{"compound": "SrNi2S4", "space_group": "P21/m", "method": "r2SCAN", "bulk modulus [GPa]": 60}